## Sr$_3$Ga$_2$As$_4$ (space group C2/c, #15), carriers: electrons
a model fitted to full electron-phonon transport (PBEsol, on bands fitted to HSE06's) results
remark: not converged
optimized power factor S²σ for electron doping (directional mean, model calibrated on full matrix elements): 7.5 μW/(cm K²)